crystal  symmetry  case  method  remark  result
CaCo<sub>2</sub>Si<sub>2</sub>  -  film, in (100) orientation,, ca. 10 Å thick, outermost cobalt exchanged for zinc  PBEsol+DMFT  -  γ 9.160 mJ/(mol K²)
amorphous Si–Ba–Nb–O (17 at.% Si, 10.3 at.% Ba, 8.1 at.% Nb and 64.6 at.% O)  -  -  r2SCAN+rVV10  a learned potential made the glass  vibrational entropy S<sub>vib</sub> at 300 K 2.38 k_B per atom; ZPVE 82.0 meV/atom
Ca2AuZn4Ga3  P-4m2  -  r²SCAN  -  energy above hull (E<sub>hull</sub>) 49 meV/atom; cohesive energy E<sub>c</sub> 2.61 eV per atom; DOS at the Fermi level 0.39 per eV per atom; band-structure Sommerfeld coefficient γ<sub>band</sub> 9.3 mJ/(mol K²); calculated density 6.53 g/cc; formation enthalpy with spin-orbit coupling -0.415 eV per atom
ScCoAl  Pnma, #62  -  r²SCAN  -  energy above hull (E<sub>hull</sub>) 55 meV/atom; cohesive energy E<sub>c</sub> 4.54 eV per atom; DOS at the Fermi level 0.48 per eV per atom; band-structure Sommerfeld coefficient γ<sub>band</sub> 3.39 mJ/(mol K²); calculated density 4.64 g/cc
Co<sub>5</sub>Ni  P-62m, #189  -  r²SCAN  -  energy above hull (E<sub>hull</sub>) 23 meV/atom; cohesive energy E<sub>c</sub> 4.71 eV per atom; DOS at the Fermi level 0.84 per eV per atom; band-structure Sommerfeld coefficient γ<sub>band</sub> 11.82 mJ/(mol K²); calculated density 9.23 g/cc
TiNi6Zn  P4/mmm  -  r2SCAN, harmonic, at constant volume  -  isochoric heat capacity at 298 K from r2SCAN harmonic lattice dynamics 183.2 J/(mol K)
Zr<sub>3</sub>Zn<sub>2</sub>Al  Cmmm, #65  -  r²SCAN  -  energy above hull (E<sub>hull</sub>) 71 meV/atom; cohesive energy E<sub>c</sub> 4.27 eV per atom; DOS at the Fermi level 0.56 per eV per atom; band-structure Sommerfeld coefficient γ<sub>band</sub> 7.86 mJ/(mol K²); calculated density 6.39 g/cc
YTiSi3  P63/mmc  -  r²SCAN  -  energy above hull (E<sub>hull</sub>) 73 meV/atom; cohesive energy E<sub>c</sub> 5.20 eV per atom; DOS at the Fermi level 0.25 per eV per atom; band-structure Sommerfeld coefficient γ<sub>band</sub> 2.90 mJ/(mol K²); calculated density 4.06 g/cc